- HgAl2S4 (Fd-3m): hybrid DFT (HSE06) ΔE$_{f}$ -0.96 eV per atom